Formula & Symmetry & System & Functional & Remark & Result \\
\hline
RbCo3O6 & C2/m & +1% biaxial strain in the (010) plane & HSE & doubtful: the run may have ended in a false, metastable or unconverged electronic or spin state & maximum site-projected spin moment 1.042 μB \\
GeO2 & - & diffusion of the N_O-v_O complex, α-quartz, charge state -1 & RPA+ on r2SCAN's orbitals & At the highest saddle the closed shell isn't the lowest electronic state; this method missed its lab check & three-dimensional diffusion barrier 3.50 eV \\
ZrAg2 & I4/mmm & - & r²SCAN & - & reflectance at a wavelength of 450 nm 48 %; reflectance at a wavelength of 550 nm 55 %; reflectance at a wavelength of 633 nm 57 %; reflectance at a wavelength of 650 nm 57 % \\
BiCu2O4 & I41/a & - & r²SCAN & With all its spins parallel, the crystal lies 47 meV per spin above this order in r2SCAN, which is far more than in the model. So its spins don't follow the model, and none of these values can be relied on & ⟨μ_spin(Cu)⟩ including induced moments 0.91 μB \\
Ni3AgAl4 & P4/mmm & - & r²SCAN & - & DOS near E_F (about ±0.2 eV) 0.317 states/eV per atom \\
CuPd(110) on YAlO3(100) (orthorhombic perovskite structure) & - & - & r2SCAN+rVV10 with HSE06 band edges & - & Schottky barrier Φ_n 3.81 eV \\
Se2S & P21 & at 300 K & r2SCAN+rVV10 & - & κ-weighted median phonon group velocity for transport along the least conductive direction 1.1 km/s; median relaxation time of heat-carrying phonons along the lowest-κ direction 6.7 ps \\
K3CaMn2Cl9 & P-3m1 & - & r2SCAN+U+rVV10 & - & basal-plane hole effective mass 4.9 m_0; m_h* (∥ c) 16 m_0 \\
RhPdSb & P21/m & no spin & r²SCAN & - & enthalpy of formation -0.46 eV atom⁻¹ \\
ZrNH & F-43m & - & r²SCAN & - & unit-cell parameter a 5.008 Å; density 5.618 g/cm³; ⟨d_NN⟩ 2.169 Å \\
Ca2InBi5 & I4/mmm & - & r2SCAN+rVV10 & - & bulk modulus K 48 GPa \\
YCuSi2 & P21/m & - & r²SCAN & - & ε_2 at 3 eV excluding the intraband (Drude) term 16; ε_2 at 5 eV excluding the intraband (Drude) term 8.8 \\
Cs2CeSe2I2 & I4/mmm & - & r2SCAN+rVV10 & - & effective mass of electrons in the (001) plane 31 m_0 \\
CsSr2Cr2F11 & I4/mmm & - & r2SCAN+U & - & minimum chromium–fluorine bond distance d_min 1.88 Å; minimum strontium–fluorine bond distance d_min 2.64 Å; minimum cesium–fluorine bond distance d_min 3.05 Å \\
BaUCuAs3 & Cmcm & - & r2SCAN+rVV10 & - & average partial charge on barium by Bader partitioning 1.36 e; average partial charge on uranium by Bader partitioning 1.68 e; average partial charge on copper by Bader partitioning 0.10 e; average partial charge on arsenic by Bader partitioning -1.05 e \\
KCa2TcN4 & Pmn21 & - & r²SCAN & - & minimum technetium–nitrogen bond distance d_min 1.80 Å; minimum calcium–nitrogen bond distance d_min 2.32 Å; minimum potassium–nitrogen bond distance d_min 2.78 Å \\
Sr2ZnO3 & Pnma & v_O defect, site 4c at 0.17 0.25 0.77 & r2SCAN with HSE06 band edges & further charges may be stable & transition level ε(+1/+2) measured from the VBM 2.56 eV; transition level ε(+1/+2) measured down from the CBM 1.74 eV; transition level ε(0/+1) measured from the VBM 3.00 eV; donor ionization energy (0/+1) 1.29 eV \\
Y10NiAl3 & P63/mmc & (10-10) surface, ending in Y over 2 Al & r²SCAN & - & workfunction 3.48 eV \\
Sr3Mo/a-SiO2 & - & - & r2SCAN with HSE06 band edges & a learned potential made the glass; doubtful & Schottky barrier Φ_p 6.172 eV \\
KTl2Br4 & P2/m & - & r2SCAN+rVV10 & - & m_e* 2.50 m_0 \\
Y3Ni2In4 & P-6 & - & r²SCAN & - & elastic modulus c11 139 GPa; elastic modulus c12 43.7 GPa; elastic modulus c13 68.6 GPa; elastic modulus c33 102 GPa; elastic modulus c44 69.2 GPa \\
Ba2HoSbO6 & Fm-3m & - & r²SCAN & 4f levels left out & pressure derivative of the band gap 80.1 meV/GPa; calculated volume deformation potential of the band gap a_V -11.8 eV; calculated slope of the minimum direct gap vs. ln(V/V_0) -11.8 eV; bulk modulus −V(∂P/∂V) 148 GPa \\
Sc8Si3Te4Se & R-3m & - & r²SCAN & - & ε_2 at 0.5 eV excluding the intraband (Drude) term 2.4; ε_2 at 0.75 eV excluding the intraband (Drude) term 3.5; ε_2 at 1 eV excluding the intraband (Drude) term 8.1; ε_2 at 1.25 eV excluding the intraband (Drude) term 12; ε_2 at 1.5 eV excluding the intraband (Drude) term 14; ε_2 at 2 eV excluding the intraband (Drude) term 13 \\
Hg3AsS4Cl & P63mc & electrons & HSE06 + spin-orbit coupling & - & (S²σ/τ)_max at T = 300 K 5.0 ×10¹⁰ W/(m K² s); (S²σ/τ)_max at T = 600 K 11 ×10¹⁰ W/(m K² s); (S²σ/τ)_max at T = 900 K 17 ×10¹⁰ W/(m K² s) \\
HgMn2SnCl8 & P2/m & - & r2SCAN+U+rVV10 shifted to the HSE06 gap & - & long-wavelength refractive index 2.03; ε_inf 4.11; n(589 nm) 2.12; long-wavelength birefringence 0.020; Δn(589 nm) 0.029; direct absorption edge (α = 1 μm⁻¹) 2.91 eV \\
Hf3Zr3CuSb2 & P-62m & - & r²SCAN & - & ε′(633 nm) 5.0; Im(ε) at 633 nm 18 \\
KMn(HCO2)3 & C2/c & - & r2SCAN+U & - & calculated band gap E_g 3.89 eV \\
LuNbSe4 & C2/c & - & r2SCAN+SOC & - & enthalpy of formation -1.23 eV atom⁻¹ \\
Li2CdSiS4 & Pmn21 & - & a photovoltaic cell's simulation (drift-diffusion, with HSE06's gap and AMSET on r2SCAN's bands) & - & monochromatic cell efficiency η at 450 nm 0.00 % \\
CaNi2P2 & P-3m1 & - & r²SCAN & - & calculated band gap E_g 0.00 eV \\
PtGe4S3Te2 & I4mm & - & GGA-PBEsol & - & lowest zone-center optical phonon frequency (negative if imaginary) -132.8 cm⁻¹ \\
Sc2Pt3In5 & Cmc21 & - & r²SCAN & - & average partial charge on scandium by Bader partitioning 1.61 e; average partial charge on platinum by Bader partitioning -1.65 e; average partial charge on indium by Bader partitioning 0.34 e \\